DFT results

- ZrSn2SiO8 in P3m1, trigonal: SevenNet-0 (machine-learned potential) conventional cell volume (Z = 1) 317.7 Å³
- Cu2ZnSiSe4 (copper zinc silicon selenide) in Pmn21, orthorhombic: DFT-r2SCAN conventional cell volume 338.2 Å³, number of formula units Z 2
- Na2H2I3Br in Fmm2, orthorhombic: DFT-PBEsol conventional cell volume (Z = 4) 872.7 Å³, volume per atom 27.27 Å³
- NdThOs3Si3 in P4/nmm, tetragonal: DFT-PBEsol conventional cell volume (Z = 2) 290.7 Å³
- BaMnRuAs2 in I-4m2, tetragonal: DFT-r2SCAN conventional cell volume 214.8 Å³, number of atoms in the cell 10
- BaBeCoO4 in P63: r²SCAN+U conventional cell volume 194.7 Å³, number of atoms in the cell 14
- Yb5Pt2 in C2/c, monoclinic: DFT-r2SCAN conventional cell volume (Z = 4) 748.4 Å³
- Zr6GeTe2 in P-62m, hexagonal: DFT-r2SCAN conventional cell volume 195.8 Å³, number of formula units Z 1
- TiFe2Sn in P4/mmm, tetragonal: DFT-PBEsol conventional cell volume 53.28 Å³, number of formula units Z 1
- TlNbWO6 in Imma, orthorhombic: DFT-r2SCAN conventional cell volume 556.6 Å³, number of atoms in the cell 36, volume per atom 15.46 Å³
- K2Te in Fm-3m: PET-OMAD-S+D3(BJ) (machine-learned potential) conventional cell volume (12 atoms) 494.7 Å³
- MgPb2SnTe4 in C2/m, monoclinic: PET-OMat-S (machine-learned potential) conventional cell volume 521.1 Å³, number of atoms in the cell 16
- GaGe2Br4F3 in P-6m2, hexagonal: rev-vdW-DF2 conventional cell volume 244.1 Å³, number of formula units Z 1
- CuNbO3 in C2/m, monoclinic: SevenNet-0 (machine-learned potential) conventional cell volume 580.6 Å³, number of atoms in the cell 40
- ZrPtP in Pnma, orthorhombic: DFT-PBEsol conventional cell volume 188.4 Å³, number of atoms in the cell 12
- Na2PbGeCl6 in R3, rhombohedral: DFT-HSE06 conventional cell volume (hexagonal axes) 901.2 Å³, number of atoms in the cell 30